DFT results

Compound; Symmetry; Theory; Remark; Result
NbRhSi; Pnma; r2SCAN with spin–orbit coupling; The undoped crystal's own electrons and holes change the coefficient by 10 μV/K or more up to 10²¹ per cm³ at 300 K, up to 10²¹ at 600 K and up to 10²¹ at 900 K, and the second set's often at heavier doping and lower temperature too. Those values hang on the overlap, and on giving electrons and holes the same relaxation time. HSE06 gives these bands no gap; "undoped conductivity over relaxation time (300 K) 58 ×10¹⁸ per Ω m s; undoped conductivity over relaxation time (600 K) 60 ×10¹⁸ per Ω m s; undoped conductivity over relaxation time (900 K) 64 ×10¹⁸ per Ω m s"
hexagonal ZrO; P-62m; HSE06 with spin–orbit coupling; -; "undoped conductivity over relaxation time (a, 300 K) 5.1 ×10¹⁸ per Ω m s; undoped conductivity over relaxation time (a, 600 K) 7.3 ×10¹⁸ per Ω m s; undoped conductivity over relaxation time (a, 900 K) 9.7 ×10¹⁸ per Ω m s; undoped conductivity over relaxation time (c, 300 K) 2.3 ×10¹⁸ per Ω m s; undoped conductivity over relaxation time (c, 600 K) 3.7 ×10¹⁸ per Ω m s; undoped conductivity over relaxation time (c, 900 K) 5.5 ×10¹⁸ per Ω m s"
tetragonal Ag₃CrO₄Cl; P4/nmm, #129; r2SCAN with spin–orbit coupling; The undoped crystal's own electrons and holes change the coefficient by 10 μV/K or more up to 10¹⁸ per cm³ at 900 K, and the second set's often at heavier doping and lower temperature too. Those values hang on the gap, and on giving electrons and holes the same relaxation time. r2SCAN usually makes a gap too narrow. HSE06 gives these bands a gap of 2.25 eV; undoped conductivity over relaxation time (900 K) 0.0047 ×10¹⁸ per Ω m s
rhombohedral SiAs₂Te₄; R3̄m, #166; HSE06 with spin–orbit coupling; -; "undoped conductivity over relaxation time (a, 300 K) 2.3 ×10¹⁸ per Ω m s; undoped conductivity over relaxation time (a, 600 K) 10 ×10¹⁸ per Ω m s; undoped conductivity over relaxation time (c, 300 K) 1.2 ×10¹⁸ per Ω m s; undoped conductivity over relaxation time (c, 600 K) 5.2 ×10¹⁸ per Ω m s; undoped conductivity over relaxation time (c, 900 K) 12 ×10¹⁸ per Ω m s"
orthorhombic Rb₃Au₇; Cmmm, #65; r2SCAN with spin–orbit coupling; The undoped crystal's own electrons and holes change the coefficient by 10 μV/K or more up to 10²¹ per cm³ at 300 K, up to 10²¹ at 600 K and up to 10²¹ at 900 K, and the second set's often at heavier doping and lower temperature too. Those values, of which some even have their sign reversed, hang on the overlap, and on giving electrons and holes the same relaxation time. r2SCAN can close a real gap. HSE06 gives these bands no gap; "undoped conductivity over relaxation time (a, 300 K) 98 ×10¹⁸ per Ω m s; undoped conductivity over relaxation time (a, 600 K) 99 ×10¹⁸ per Ω m s; undoped conductivity over relaxation time (a, 900 K) 100 ×10¹⁸ per Ω m s; undoped conductivity over relaxation time (b, 300 K) 130 ×10¹⁸ per Ω m s; undoped conductivity over relaxation time (b, 600 K) 130 ×10¹⁸ per Ω m s; undoped conductivity over relaxation time (b, 900 K) 140 ×10¹⁸ per Ω m s"
tetragonal AgCuZnGeTe₄; I4̄, #82; r2SCAN with spin–orbit coupling; The undoped crystal's own electrons and holes change the coefficient by 10 μV/K or more up to 10²⁰ per cm³ at 300 K, up to 10²⁰ at 600 K and up to 10²⁰ at 900 K, and the second set's often at heavier doping and lower temperature too. Those values, of which some even have their sign reversed, hang on the overlap, and on giving electrons and holes the same relaxation time. r2SCAN can close a real gap. HSE06 gives these bands a gap of 0.19 eV; "undoped conductivity over relaxation time (300 K) 9.5 ×10¹⁸ per Ω m s; undoped conductivity over relaxation time (600 K) 12 ×10¹⁸ per Ω m s; undoped conductivity over relaxation time (900 K) 15 ×10¹⁸ per Ω m s"
monoclinic Li₄Ba₃Sn₈; C2/m, #12; HSE06 with spin–orbit coupling; -; "undoped conductivity over relaxation time (best conducting, 300 K) 79 ×10¹⁸ per Ω m s; undoped conductivity over relaxation time (best conducting, 600 K) 84 ×10¹⁸ per Ω m s; undoped conductivity over relaxation time (best conducting, 900 K) 90 ×10¹⁸ per Ω m s; undoped conductivity over relaxation time (second, 300 K) 37 ×10¹⁸ per Ω m s; undoped conductivity over relaxation time (second, 600 K) 36 ×10¹⁸ per Ω m s; undoped conductivity over relaxation time (second, 900 K) 37 ×10¹⁸ per Ω m s"
orthorhombic ordered Hg₀.₅Zn₀.₅Te; Pmn2₁, #31; r2SCAN with spin–orbit coupling; The undoped crystal's own electrons and holes change the coefficient by 10 μV/K or more up to 10¹⁸ per cm³ at 600 K and up to 10¹⁹ at 900 K, and the second set's often at heavier doping and lower temperature too. Those values, of which some even have their sign reversed, hang on the gap, and on giving electrons and holes the same relaxation time. r2SCAN usually makes a gap too narrow. HSE06 gives these bands a gap of 0.69 eV; "undoped conductivity over relaxation time (a, 600 K) 0.12 ×10¹⁸ per Ω m s; undoped conductivity over relaxation time (a, 900 K) 0.55 ×10¹⁸ per Ω m s; undoped conductivity over relaxation time (b, 900 K) 0.51 ×10¹⁸ per Ω m s"
cinnabar-type HgSe; P3₂21, #154; HSE06 with spin–orbit coupling; -; "undoped conductivity over relaxation time (a, 900 K) 0.0015 ×10¹⁸ per Ω m s; undoped conductivity over relaxation time (c, 900 K) 0.0019 ×10¹⁸ per Ω m s"
orthorhombic Sr₃Al₂Si₂; Immm, #71; r2SCAN with spin–orbit coupling; The undoped crystal's own electrons and holes change the coefficient by 10 μV/K or more up to 10²¹ per cm³ at 300 K, up to 10²¹ at 600 K and up to 10²¹ at 900 K, and the second set's often at heavier doping and lower temperature too. Those values, of which some even have their sign reversed, hang on the overlap, and on giving electrons and holes the same relaxation time. r2SCAN can close a real gap. HSE06 gives these bands no gap; "undoped conductivity over relaxation time (300 K) 110 ×10¹⁸ per Ω m s; undoped conductivity over relaxation time (600 K) 110 ×10¹⁸ per Ω m s; undoped conductivity over relaxation time (900 K) 110 ×10¹⁸ per Ω m s"
ScRuP; P-62m; r2SCAN with spin–orbit coupling; The undoped crystal's own electrons and holes change the coefficient by 10 μV/K or more up to 10²¹ per cm³ at 300 K, up to 10²¹ at 600 K and up to 10²¹ at 900 K, and the second set's often at heavier doping and lower temperature too. Those values, of which some even have their sign reversed, hang on the overlap, and on giving electrons and holes the same relaxation time. r2SCAN can close a real gap. HSE06 gives these bands no gap; "undoped conductivity over relaxation time (300 K) 340 ×10¹⁸ per Ω m s; undoped conductivity over relaxation time (600 K) 340 ×10¹⁸ per Ω m s; undoped conductivity over relaxation time (900 K) 340 ×10¹⁸ per Ω m s"
tetragonal ThSiSe; I4/mmm, #139; r2SCAN with spin–orbit coupling; The undoped crystal's own electrons and holes change the coefficient by 10 μV/K or more up to 10²⁰ per cm³ at 300 K, up to 10²¹ at 600 K and up to 10²¹ at 900 K, and the second set's often at heavier doping and lower temperature too. Those values hang on the overlap, and on giving electrons and holes the same relaxation time. r2SCAN can close a real gap. HSE06 gives these bands no gap; "undoped conductivity over relaxation time (600 K) 170 ×10¹⁸ per Ω m s; undoped conductivity over relaxation time (900 K) 200 ×10¹⁸ per Ω m s"
monoclinic Cu₂MgSiSe₂S₂; C2, #5; r2SCAN with spin–orbit coupling; -; undoped conductivity over relaxation time (900 K) 0.00024 ×10¹⁸ per Ω m s
orthorhombic Li₄Ba₃Sb₄; Immm, #71; r2SCAN with spin–orbit coupling; The undoped crystal's own electrons and holes change the coefficient by 10 μV/K or more up to 10²⁰ per cm³ at 300 K, up to 10²⁰ at 600 K and up to 10²⁰ at 900 K, and the second set's often at heavier doping and lower temperature too. Those values, of which some even have their sign reversed, hang on the overlap, and on giving electrons and holes the same relaxation time. r2SCAN can close a real gap. HSE06 gives these bands a gap of 0.02 eV; "undoped conductivity over relaxation time (c, 300 K) 1.6 ×10¹⁸ per Ω m s; undoped conductivity over relaxation time (c, 600 K) 2.6 ×10¹⁸ per Ω m s; undoped conductivity over relaxation time (c, 900 K) 3.4 ×10¹⁸ per Ω m s"
orthorhombic CuHg₂AlTe₄; Pmn2₁, #31; HSE06 with spin–orbit coupling; -; "undoped conductivity over relaxation time (a, 900 K) 0.024 ×10¹⁸ per Ω m s; undoped conductivity over relaxation time (b, 600 K) 0.00091 ×10¹⁸ per Ω m s; undoped conductivity over relaxation time (b, 900 K) 0.023 ×10¹⁸ per Ω m s; undoped conductivity over relaxation time (c, 600 K) 0.0011 ×10¹⁸ per Ω m s; undoped conductivity over relaxation time (c, 900 K) 0.029 ×10¹⁸ per Ω m s"
orthorhombic Cu₂ZnSiTe₂Se₂; Fmm2, #42; HSE06 with spin–orbit coupling; -; "undoped conductivity over relaxation time (600 K) 0.00078 ×10¹⁸ per Ω m s; undoped conductivity over relaxation time (900 K) 0.026 ×10¹⁸ per Ω m s"
rhombohedral PbSnTe₂; R3̄m, #166; HSE06 with spin–orbit coupling; -; "undoped conductivity over relaxation time (a, 300 K) 0.28 ×10¹⁸ per Ω m s; undoped conductivity over relaxation time (a, 600 K) 1.6 ×10¹⁸ per Ω m s; undoped conductivity over relaxation time (a, 900 K) 4.6 ×10¹⁸ per Ω m s; undoped conductivity over relaxation time (c, 300 K) 0.35 ×10¹⁸ per Ω m s; undoped conductivity over relaxation time (c, 600 K) 1.8 ×10¹⁸ per Ω m s; undoped conductivity over relaxation time (c, 900 K) 5.0 ×10¹⁸ per Ω m s"
La2BiO5; P21/c; HSE06 with spin–orbit coupling; -; "undoped conductivity over relaxation time (best conducting, 300 K) 1.8 ×10¹⁸ per Ω m s; undoped conductivity over relaxation time (best conducting, 600 K) 12 ×10¹⁸ per Ω m s; undoped conductivity over relaxation time (best conducting, 900 K) 23 ×10¹⁸ per Ω m s; undoped conductivity over relaxation time (second, 300 K) 0.26 ×10¹⁸ per Ω m s; undoped conductivity over relaxation time (second, 600 K) 1.9 ×10¹⁸ per Ω m s; undoped conductivity over relaxation time (second, 900 K) 4.2 ×10¹⁸ per Ω m s"
monoclinic Ba₂SnSbAs; P2₁/m, #11; r2SCAN with spin–orbit coupling; The undoped crystal's own electrons and holes change the coefficient by 10 μV/K or more up to 10¹⁹ per cm³ at 300 K, up to 10²⁰ at 600 K and up to 10²⁰ at 900 K, and the second set's often at heavier doping and lower temperature too. Those values, of which some even have their sign reversed, hang on the gap, and on giving electrons and holes the same relaxation time. r2SCAN usually makes a gap too narrow. HSE06 gives these bands a gap of 0.28 eV; "undoped conductivity over relaxation time (third, 300 K) 0.090 ×10¹⁸ per Ω m s; undoped conductivity over relaxation time (third, 600 K) 0.51 ×10¹⁸ per Ω m s; undoped conductivity over relaxation time (third, 900 K) 1.0 ×10¹⁸ per Ω m s"
chalcopyrite-ordered GaSb₀.₅As₀.₅; -; r2SCAN with spin–orbit coupling; The undoped crystal's own electrons and holes change the coefficient by 10 μV/K or more up to 10¹⁸ per cm³ at 900 K, and the second set's often at heavier doping and lower temperature too. Those values hang on the gap, and on giving electrons and holes the same relaxation time. r2SCAN usually makes a gap too narrow. HSE06 gives these bands a gap of 0.97 eV; "undoped conductivity over relaxation time (300 K) 1.7e-05 ×10¹⁸ per Ω m s; undoped conductivity over relaxation time (600 K) 0.011 ×10¹⁸ per Ω m s; undoped conductivity over relaxation time (900 K) 0.13 ×10¹⁸ per Ω m s"
triclinic Y₆PdBr₁₀; P1̄, #2; HSE06 with spin–orbit coupling; -; "undoped conductivity over relaxation time (600 K) 0.0061 ×10¹⁸ per Ω m s; undoped conductivity over relaxation time (900 K) 0.12 ×10¹⁸ per Ω m s"
tetragonal ordered GaSb₀.₇₅As₀.₂₅; I4̄2m, #121; r2SCAN with spin–orbit coupling; The undoped crystal's own electrons and holes change the coefficient by 10 μV/K or more up to 10¹⁸ per cm³ at 600 K and up to 10¹⁹ at 900 K, and the second set's often at heavier doping and lower temperature too. Those values, of which some even have their sign reversed, hang on the gap, and on giving electrons and holes the same relaxation time. r2SCAN usually makes a gap too narrow. HSE06 gives these bands a gap of 0.73 eV; "undoped conductivity over relaxation time (300 K) 0.0013 ×10¹⁸ per Ω m s; undoped conductivity over relaxation time (600 K) 0.10 ×10¹⁸ per Ω m s; undoped conductivity over relaxation time (900 K) 0.64 ×10¹⁸ per Ω m s"
tetragonal CaLaON; P4/mmm, #123; r2SCAN with spin–orbit coupling; The undoped crystal's own electrons and holes change the coefficient by 10 μV/K or more up to 10¹⁹ per cm³ at 600 K and up to 10²⁰ at 900 K, and the second set's often at heavier doping and lower temperature too. Those values, of which some even have their sign reversed, hang on the gap, and on giving electrons and holes the same relaxation time. r2SCAN usually makes a gap too narrow. HSE06 gives these bands a gap of 0.90 eV; "undoped conductivity over relaxation time (300 K) 0.0049 ×10¹⁸ per Ω m s; undoped conductivity over relaxation time (600 K) 0.24 ×10¹⁸ per Ω m s; undoped conductivity over relaxation time (900 K) 1.2 ×10¹⁸ per Ω m s"
monoclinic AgCdInSe₃; Cm, #8; HSE06 with spin–orbit coupling; -; "undoped conductivity over relaxation time (best conducting, 600 K) 0.0062 ×10¹⁸ per Ω m s; undoped conductivity over relaxation time (best conducting, 900 K) 0.11 ×10¹⁸ per Ω m s; undoped conductivity over relaxation time (second, 600 K) 0.0042 ×10¹⁸ per Ω m s; undoped conductivity over relaxation time (second, 900 K) 0.073 ×10¹⁸ per Ω m s; undoped conductivity over relaxation time (third, 600 K) 0.0037 ×10¹⁸ per Ω m s; undoped conductivity over relaxation time (third, 900 K) 0.064 ×10¹⁸ per Ω m s"
NaSrP; P-62m; r2SCAN with spin–orbit coupling; -; undoped conductivity over relaxation time (900 K) 9.4e-05 ×10¹⁸ per Ω m s
monoclinic PdSO₄; C2/c, #15; r2SCAN with spin–orbit coupling; "The undoped crystal's own electrons and holes change the coefficient by 10 μV/K or more up to 10¹⁸ per cm³ at 900 K, and the second set's often at heavier doping and lower temperature too. Those values hang on the gap, and on giving electrons and holes the same relaxation time. r2SCAN usually makes a gap too narrow. HSE06 gives these bands a gap of 3.15 eV; The holes are so heavy that they may hop rather than move in bands, which the calculation assumes"; undoped conductivity over relaxation time (900 K) 0.0014 ×10¹⁸ per Ω m s
SnS; P-1; HSE06 with spin–orbit coupling; -; "undoped conductivity over relaxation time (best conducting, 600 K) 0.00055 ×10¹⁸ per Ω m s; undoped conductivity over relaxation time (best conducting, 900 K) 0.026 ×10¹⁸ per Ω m s; undoped conductivity over relaxation time (second, 600 K) 0.00032 ×10¹⁸ per Ω m s; undoped conductivity over relaxation time (second, 900 K) 0.014 ×10¹⁸ per Ω m s; undoped conductivity over relaxation time (third, 600 K) 0.00015 ×10¹⁸ per Ω m s; undoped conductivity over relaxation time (third, 900 K) 0.0068 ×10¹⁸ per Ω m s"
hexagonal DyCuSn; P6₃mc, #186; r2SCAN with spin–orbit coupling; The undoped crystal's own electrons and holes change the coefficient by 10 μV/K or more up to 10²⁰ per cm³ at 300 K, up to 10²⁰ at 600 K and up to 10²¹ at 900 K, and the second set's often at heavier doping and lower temperature too. Those values, of which some even have their sign reversed, hang on the overlap, and on giving electrons and holes the same relaxation time. r2SCAN can close a real gap. In the DFT code and without spin-orbit coupling, HSE06 gives these bands no gap; "undoped conductivity over relaxation time (300 K) 81 ×10¹⁸ per Ω m s; undoped conductivity over relaxation time (600 K) 81 ×10¹⁸ per Ω m s; undoped conductivity over relaxation time (900 K) 82 ×10¹⁸ per Ω m s"
tetragonal Al₂SiO; I4̄2d, #122; r2SCAN with spin–orbit coupling; The undoped crystal's own electrons and holes change the coefficient by 10 μV/K or more up to 10²⁰ per cm³ at 300 K, up to 10²¹ at 600 K and up to 10²¹ at 900 K, and the second set's often at heavier doping and lower temperature too. Those values hang on the overlap, and on giving electrons and holes the same relaxation time. r2SCAN can close a real gap. HSE06 gives these bands no gap; "undoped conductivity over relaxation time (300 K) 31 ×10¹⁸ per Ω m s; undoped conductivity over relaxation time (600 K) 33 ×10¹⁸ per Ω m s; undoped conductivity over relaxation time (900 K) 37 ×10¹⁸ per Ω m s"
orthorhombic BaPdS₂; Cmcm, #63; HSE06 with spin–orbit coupling; -; "undoped conductivity over relaxation time (a, 600 K) 5.4e-05 ×10¹⁸ per Ω m s; undoped conductivity over relaxation time (a, 900 K) 0.0045 ×10¹⁸ per Ω m s; undoped conductivity over relaxation time (b, 600 K) 4e-05 ×10¹⁸ per Ω m s; undoped conductivity over relaxation time (b, 900 K) 0.0031 ×10¹⁸ per Ω m s; undoped conductivity over relaxation time (c, 600 K) 0.00015 ×10¹⁸ per Ω m s; undoped conductivity over relaxation time (c, 900 K) 0.013 ×10¹⁸ per Ω m s"
Ca4SbAsO; I4mm; r2SCAN with spin–orbit coupling; -; undoped conductivity over relaxation time (900 K) 0.00090 ×10¹⁸ per Ω m s
Ca3SbAs; Pmmn; r2SCAN with spin–orbit coupling; The undoped crystal's own electrons and holes change the coefficient by 10 μV/K or more up to 10¹⁸ per cm³ at 900 K, and the second set's often at heavier doping and lower temperature too. Those values hang on the gap, and on giving electrons and holes the same relaxation time. r2SCAN usually makes a gap too narrow. HSE06 gives these bands a gap of 1.19 eV; "undoped conductivity over relaxation time (a, 600 K) 0.00026 ×10¹⁸ per Ω m s; undoped conductivity over relaxation time (a, 900 K) 0.013 ×10¹⁸ per Ω m s; undoped conductivity over relaxation time (b, 600 K) 0.00038 ×10¹⁸ per Ω m s; undoped conductivity over relaxation time (b, 900 K) 0.017 ×10¹⁸ per Ω m s; undoped conductivity over relaxation time (c, 600 K) 0.00023 ×10¹⁸ per Ω m s; undoped conductivity over relaxation time (c, 900 K) 0.013 ×10¹⁸ per Ω m s"